Computed values

compound & symmetry & theory & result \\
\hline
AgAlO2 & Pna21 & PBEsol & unit cell volume 201.0 Å³; number of formula units Z 4 \\
In2ZrTe3 & C2/m & vdW-DF3-opt2 & unit-cell volume (24 atoms) 750.5 Å³ \\
NdNiAs & P63/mmc & PBE & cell volume V (Z = 2) 119.0 Å³ \\
W$_8$RhAl$_{15}$O$_{48}$ & P312 & HSE06 & unit-cell volume (72 atoms) 670.3 Å³ \\
AlCu$_2$Pt$_2$Ti$_3$ & Pmm2 & PET-OMat-S (machine-learned potential) & cell volume (Z = 1) 120.9 Å³; volume per atom 15.11 Å³ \\
ordered LiCl$_{0.5}$Br$_{0.5}$ & P-4m2 & r²SCAN+D3(BJ) & unit-cell volume 88.06 Å³; number of atoms in the cell 4 \\
Sn$_2$In$_3$ & R-3m & r2SCAN & cell volume V (hexagonal axes) 401.8 Å³; number of formula units Z 3 \\
PbVS3 & Pm-3m & PBE & unit cell volume 102.3 Å³; number of formula units Z 1 \\